PBEsol predicts that AsVO4 (space group I41/amd) has a lowest optical phonon at the zone centre (negative if imaginary) of -233.5 cm⁻¹. r2SCAN+rVV10 shifted to the HSE06 gap gives Hg5Re2O10 (space group P2_1/c) a calculated onset above band gap of 0.16 eV, an onset of direct absorption at 10 per μm of 3.27 eV, a direct absorption at 589 nm of 0.00 per μm and an efficiency of an ideal solar cell 0.5 μm thick by direct absorption of 8.4 %.